With r2SCAN, we obtain for tetragonal Mg4Zr [I4/mmm] a cell volume V (10 atoms) of 222.0 Å³ and a volume per atom of 22.20 Å³.
With LDA, we obtain for rhombohedral CaAl2As2 [R-3m] a unit cell volume (hexagonal axes, Z = 3) of 334.1 Å³.
With PET-OMat-S (machine-learned potential), we obtain for cubic HfZrPtAl [F-43m] a unit-cell volume of 294.8 Å³ and a number of formula units Z of 4.
With r2SCAN, we obtain for orthorhombic SrMgAl [Imma] a volume of the unit cell of 323.5 Å³ and a number of formula units Z of 4.
Calculations on cubic RuAl2 [Fm-3m] with SevenNet-l3i5 (machine-learned potential) yield a unit cell volume (12 atoms) of 205.2 Å³.
With HSE06, we obtain for monoclinic NbVMoO8 [Cm] a volume of the conventional unit cell (22 atoms) of 297.0 Å³.
Calculations on ST12 Ge with PBEsol yield a conventional cell volume (12 atoms) of 245.4 Å³ and a volume per atom of 20.45 Å³.
With LDA, we obtain for tetragonal InGaBi2 [P-4m2] a unit cell volume of 136.7 Å³ and a number of formula units Z of 1.
Calculations on cubic Zr4Co2N [Fd-3m] with r2SCAN yield a volume of the conventional unit cell of 1801 Å³ and a number of atoms in the cell of 112.
With r2SCAN, we obtain for CrB-type ZrNi a cell volume of 132.3 Å³ and a number of atoms in the cell of 8.
With PBEsol, we obtain for rhombohedral Ca2SeTe [R3m] a unit cell volume (hexagonal axes) of 341.3 Å³ and a number of formula units Z of 3.
Calculations on orthorhombic Au2InSn [Pmmn] with PET-OMAD-S (machine-learned potential) yield a volume of the conventional unit cell (Z = 2) of 176.8 Å³.